DFT results

With r²SCAN, we obtain for the Ti-Pd-Zn compound TiPdZn6 (space group Amm2) an electrons per atom (filled shells, Ti 3d) of 3.4, a band centre from the Fermi level (filled shells, Ti 3d) of -1.47 eV, an electrons per atom (filled shells, Pd 4d) of 9.6, a band centre from the Fermi level (filled shells, Pd 4d) of -3.34 eV, an electrons per atom (filled shells, Zn 3d) of 10 and a band centre from the Fermi level (filled shells, Zn 3d) of -7.68 eV.